DFT results

## celestine (SrSO4) (Pnma), (100) surface, ending in O over Sr
DFT-r2SCAN results
perpendicular relaxation of the outermost oxygen atoms away from the slab's central plane: -0.23 Å

## (001) tetragonal Cu₂BeGeS₄ surface (I4̄2m, No. 121), terminated by half a plane of Cu over 2 S
DFT-r2SCAN results
perpendicular relaxation of the outermost copper atoms away from the slab's central plane: -0.90 Å

## (001) monoclinic MgTi₅O₁₀ surface (P2₁/m, No. 11), terminated by 2 O over O
DFT-r2SCAN results
perpendicular relaxation of the outermost oxygen atoms away from the slab's central plane: -0.10 Å

## (101) tetragonal TaW₇ surface (P4/mmm, No. 123), terminated by half a plane of TaW over 2 W
DFT-r2SCAN results
perpendicular relaxation of the outermost tungsten atoms away from the slab's central plane: -0.32 Å
perpendicular relaxation of the outermost tantalum atoms away from the slab's central plane: -0.23 Å